Nb₆GeSb (space group Pm3̄); r2SCAN; ratio of absorption cross-section to particle volume for a small sphere suspended in water at wavelengths of 400 to 700 nm 10 μm²/μm³; ratio of absorption cross-section to particle volume for a small sphere suspended in water at wavelengths of 700 to 1350 nm 3.7 μm²/μm³
chalcopyrite In₀.₅Ga₀.₅P, C_P center; r2SCAN with HSE06 band edges; (0/-1) level relative to the valence band maximum 0.04 eV; (0/-1) level's depth below the conduction band minimum 1.93 eV
6R-CaSi2 (space group R-3m); r2SCAN; percentage lattice strain Δa/a at 1% volume dilatation 0.26; relative change in cell parameter c (%) for a relative volume change of 1% 0.48
Al₂S₃ (space group R3̄c); r2SCAN; electron Fröhlich parameter αe 0.932; polaron binding energy for electrons 53 meV; polaron effective mass m*p (electron) 0.57 m0; Fröhlich electron-phonon coupling parameter for holes 1.25; binding energy E_pol of a hole polaron 71 meV; polaron mass for holes 1.0 m0
Ni₂Al (space group Fd3̄m), with the lattice vectors of Ni₂In; LDA; DOS within ~0.2 eV of EF 1.354 states/eV per atom; largest on-site spin moment 0.000 Bohr magnetons
AgCl (space group Cmcm); r2SCAN+rVV10; E_f -0.60 eV atom⁻¹; vs measured: AgCl (cubic, Fm-3m): formation enthalpy -127 kJ/mol (298 K)
P63/mmc Zr(0001) on C2/m Al2O3(100); r2SCAN+rVV10 with HSE06 band edges (remark: this method failed a lab check: a barrier's change between two metals on one substrate); electron Schottky barrier 1.60 eV; hole Schottky barrier 5.04 eV
PrAlO₃ (011̄2) on top of Th₂N₂Te (101); r2SCAN+rVV10; shortest distance across the interface 2.17 Å
Sr₄CoHfO₈ (space group Cmmm); r2SCAN+U; mean Sr Bader volume 16.4 Å3; mean Co Bader volume 6.6 Å3; mean Hf Bader volume 9.4 Å3; mean O Bader volume 13.8 Å3
CrPdPt₆ (space group P4/mmm); r2SCAN; elastic constant C11 326 GPa; elastic constant C12 205 GPa; elastic constant C13 200 GPa; elastic constant C33 324 GPa; elastic constant C44 85.4 GPa; elastic constant C66 105 GPa
Cd₃Se₂Te (space group C2); PET-OMat-S+D3(BJ) (machine-learned potential); cell volume per atom 26.7 A^3/atom
Y₃Co₃Si₇ (space group Amm2); r2SCAN; room-temperature resistivity 76.0 μΩ-cm